{"formula": "Ba2P2Se6", "sg": "P21/c", "case": "substitutional antimony impurity at the selenium site, 4e site (0.33, 0.52, 0.26)", "xc": "HSE06", "transition level above valence band (+3/+2) [eV]": 0.31, "transition level below conduction band (+3/+2) [eV]": 2.82, "transition level above valence band (+2/+1) [eV]": 0.50, "transition level below conduction band (+2/+1) [eV]": 2.63, "transition level above valence band (+1/0) [eV]": 0.97, "transition level below conduction band (+1/0) [eV]": 2.16}
{"formula": "BaLa2F8", "sg": "P4/mmm", "xc": "r2SCAN + SOC", "valence spin splitting [meV]": 0.00, "valence spin splitting coefficient α [eV Å]": 0.00, "conduction spin splitting [meV]": 0.00, "conduction spin splitting coefficient α [eV Å]": 0.00}
{"formula": "β-V2N", "sg": "P-31m", "case": "dilute S dopant", "xc": "r²SCAN", "remark": "it replaces N; with a chemical potential of -3.22 eV for the replaced atom", "heat of solution from its element [eV]": -0.01}
{"formula": "LiMoN2", "sg": "R3m", "xc": "r²SCAN", "shear modulus [GPa]": 81, "Young's modulus [GPa]": 209}